Calculated properties

Q: What does r²SCAN give for the F(O)-H(i) complex in HfO2 (Pca2_1, #29)?
A: The metastable transition level above valence band (+2/+1) is 4.45 eV, the metastable transition level above valence band (+1/0) is 1.54 eV, the metastable transition level above valence band (0/-1) is 4.75 eV and the metastable transition level above valence band (-1/-2) is 4.29 eV.